First-principles data

Formula; Symmetry; Case; Functional; Remark; Result; measured
SrMgSb2; P4/nmm, no. 129; -; r2SCAN+rVV10; -; "Sr 4d PDOS at EF (states/eV/Sr atom) 0.25; Sb 5s PDOS at EF (states/eV/Sb atom) 0.014; Sb 5p PDOS at EF (states/eV/Sb atom) 0.21"; -
Mg5Pd6Cu; Immm, no. 71; -; DFT (r2SCAN); -; "principal EFG component Vzz at the Cu site 0.71 ×10²¹ V/m²; quadrupole asymmetry parameter for copper 0.61; Cu quadrupolar coupling magnitude 3.78 MHz; highest Cu NQR frequency 2.00 MHz"; -
TlAt; Fm-3m, no. 225; -; optB88-vdW; without LO-TO splitting; highest Γ-point phonon frequency 46 cm^-1; -
InAl2P2N; I-4m2; -; DFT-PBEsol; -; average volume per atom 17.6 Å³/atom; -
Na4PbSi2Se6; C2, no. 5; -; r2SCAN+rVV10; -; energy offset between the first and second valence bands 0.65 eV; -
Tl2Pb2USe6; C2/m; -; r2SCAN+rVV10 shifted to the HSE06 gap; -; "n(0) 2.95; ion-clamped dielectric constant 8.68; index of refraction at 589 nm 3.50; optical anisotropy Δn in the long-wavelength limit 0.254; birefringence (λ = 589 nm) 0.547; direct-transition absorption onset at α = 1 × 10⁴ cm⁻¹ 2.23 eV"; -
Nb2AlC; R3m, no. 160; -; DFT-PBEsol; -; average volume per atom 14.3 Å³/atom; -
Ba2HfSnO6; Fm-3m; at 300 K; DFT (r2SCAN); -; "phonon thermal conductivity (κph) 9.1 W/m-K; lattice thermal conductivity κl in the absence of isotopic disorder 9.2 W/m-K; polycrystalline lattice thermal conductivity (100 nm grain size) 6.3 W/m-K; lattice thermal diffusivity 3.8 mm²/s; ρc_v 2.39 MJ/(m³ K); specific-heat-weighted anharmonic phonon linewidth in percent of frequency 1.6"; -
ZrNb3C2P2; P3m1, no. 156; in the TiNb3C2P2 lattice; DFT (r2SCAN); -; density of states within about 0.2 eV of the Fermi energy 0.230 states/eV per atom; -
KTl2VCl5; Immm, no. 71; -; r2SCAN+U+rVV10; -; "V–Cl nearest-neighbor distance 2.41 Å; Tl–Cl nearest-neighbor distance 3.10 Å; K–Cl nearest-neighbor distance 3.48 Å"; -
ZrNiPt; Cmcm, no. 63; -; DFT (r2SCAN); -; "G-modulus 67.4 GPa; Young's modulus 181 GPa; ν 0.35; density ρ 12.2 g cm⁻³; hydrostatic bulk modulus 195 GPa; universal elastic anisotropy (AU) 1.7"; -
L12 Fe3Ga; -; -; hybrid DFT (HSE06); -; magnetic moment per atom 1.96 Bohr magnetons per atom; -
CsHoZnSe3; Cmcm, no. 63; -; r2SCAN+rVV10; -; "rms vibrational amplitude of Zn in the a direction at 298 K 0.112 Å; rms vibrational amplitude of Zn in the b direction at 298 K 0.130 Å; u_rms of Zn along c at 298 K 0.100 Å; rms vibrational amplitude of Se in the a direction at 298 K 0.098 Å; rms vibrational amplitude of Se in the b direction at 298 K 0.109 Å; u_rms of Se along c at 298 K 0.099 Å"; -
CeRhCd2; Cmcm; -; DFT (r2SCAN); -; "density ρ 8.76 g cm⁻³; energy relative to the most stable decomposition products -50 meV atom⁻¹; cohesive energy per atom 3.44 eV/atom; density of states at the Fermi level 1.23 per eV per atom"; -
Mo2Zn; P-3m1, no. 164; -; DFT (r2SCAN); -; average volume per atom 15.1 Å³/atom; -
MgAl2Te2Se2; P1; -; r2SCAN+rVV10; -; "single-crystal elastic constant C11 50.1 GPa; single-crystal elastic constant C12 22.7 GPa; single-crystal elastic constant C13 31.4 GPa; single-crystal elastic constant C22 50.6 GPa; single-crystal elastic constant C23 30.5 GPa; single-crystal elastic constant C33 51.1 GPa"; -
1T-SnSe2; -; substitutional As impurity at the Se site (As_Se); r2SCAN+rVV10 with HSE06 band edges; -; PL band width W(300 K) for hole capture by the -1 state 0.26 eV; -
Pd6CuAl5; Immm, no. 71; -; DFT (r2SCAN); -; "principal EFG component Vzz at the Cu site -0.23 ×10²¹ V/m²; quadrupole asymmetry parameter for copper 0.59; Cu quadrupolar coupling magnitude 1.21 MHz; highest Cu NQR frequency 0.637 MHz"; -
Sr3LaTi4O12; Im-3, no. 204; (110) surface plane; DFT (r2SCAN); -; surface energy γ 1.39 J/m^2; -
TaAu5; C2/m; -1.5% biaxial strain in the (001) plane; DFT-PBEsol; -; lowest Γ-point phonon frequency excluding acoustic modes (imaginary reported as negative) 33.28 cm^-1; -
ZnSe; P42/mnm; -; DFT (r2SCAN); -; "bandgap pressure coefficient αP 66.3 meV/GPa; calculated band-gap deformation potential dE_g/d ln V -3.91 eV; calculated aV (lowest direct gap) -3.91 eV; hydrostatic bulk modulus 58.9 GPa"; ZnSe (zincblende, F-43m): pressure slope of the gap 70 meV/GPa (direct gap), bulk modulus 62 GPa (ultrasonic)
crystalline MoTaC2 on amorphous ZrO2 with 2 O/nm² between them; -; -; DFT (r2SCAN); a learned potential made the glass; "Φm,vac (separated metal slab) 5.634 eV; work of adhesion Wad for rigid separation 3.648 J/m^2"; -
C11H16NO5P; P21; -; r2SCAN+rVV10; -; energy offset between the first and second valence bands 0.36 eV; -
CsFeCl3·2H2O; Pcca, no. 54; -; r2SCAN+U; "has imaginary modes; without LO-TO splitting"; highest Γ-point phonon frequency 3554 cm^-1; -
La3CoSn3; C2/m; -; DFT (r2SCAN); -; magnetic moment per atom 0.00 Bohr magnetons per atom; -
ZnSiAsP; I212121, no. 24; -; Boltzmann equation in r2SCAN; -; "fraction of the phonon thermal conductivity carried by interband tunneling at 300 K (r2SCAN BTE) 0.39 %; lattice thermal conductivity anisotropy ratio κ_max/κ_min at 300 K (BTE, r2SCAN) 1.12; 300 K lattice thermal conductivity (LTC) in the lowest-κ direction from r2SCAN Boltzmann transport calculations 18.49 W/m-K; mean relative spectral width of the phonon modes at 300 K from Boltzmann transport theory at the r²SCAN level 0.72 %; directionally averaged lattice thermal conductivity κL at 300 K from the r2SCAN phonon BTE 19.91 W/m-K"; -
CuInAl; P4/nmm; -; DFT (r2SCAN); -; "interband contribution to ε2 at 0.5 eV 70; interband contribution to ε2 at 0.75 eV 33; interband contribution to ε2 at 1 eV 17; interband contribution to ε2 at 1.25 eV 12; interband contribution to ε2 at 1.5 eV 11; interband contribution to ε2 at 2 eV 18"; -
SrCaAg2Ni2Si4; C222, no. 21; -; DFT (r2SCAN); -; lowest Γ-point phonon frequency excluding acoustic modes (imaginary reported as negative) 71.61 cm^-1; -
film of hexagonal WS2(0001) on trigonal Ag2BaS2(0001); -; -; r2SCAN+rVV10; -; "ideal work of separation (W_sep) 0.47 J/m^2; minimum interfacial distance 2.79 Å; interface dipole Δ -0.23 eV"; -
GdOs2Al2B; P4/mmm, no. 123; -; DFT (r2SCAN); -; "interband contribution to ε2 at 3 eV 8.6; interband contribution to ε2 at 5 eV 9.9"; -
AsP4; Cmc21, no. 36; -; HSEsol; -; "calculated lowest direct bandgap 2.16 eV; calculated band gap in the presence of spin-orbit coupling 1.97 eV; density ρ 2.82 g cm⁻³; energy relative to the most stable decomposition products 13 meV atom⁻¹"; -
TlFeCl5; P-1, no. 2; -; r2SCAN+U+rVV10; -; "calculated lowest direct bandgap 2.22 eV; calculated band gap in the presence of spin-orbit coupling 2.08 eV"; -